crystal & symmetry & method & result \\
\hline
Sc3Ge2S & Immm, #71 & DFT (r2SCAN) & unit cell volume (Z = 2) 238.9 Å³; volume per atom 19.91 Å³ \\
La6As2SbBi3 & C2/m, #12 & hybrid DFT (HSE06) & volume of the unit cell (Z = 2) 810.2 Å³ \\
gamma'-molybdenum monocarbide & - & MS2 & cell volume (Z = 4) 82.80 Å³ \\
ordered Sc0.5Al0.5N & C2/m, #12 & DFT-LDA & unit cell volume 179.5 Å³; number of atoms in the cell 16 \\
potassium hexafluorobismuthate (KBiF6) & P4_2/mcm, #132 & DFT (PBE) & unit-cell volume 307.4 Å³; number of formula units Z 2 \\
KInZrS4 & P21/m & DFT (r2SCAN) & unit cell volume 377.4 Å³; number of formula units Z 2 \\
bismuth triazide (Bi(N3)3) & P-1, #2 & r²SCAN+D4 & unit cell volume (Z = 2) 273.8 Å³ \\
Zn4STe2Se & Pm, #6 & Stillinger-Weber (force field) & cell volume 398.0 Å³; number of formula units Z 2 \\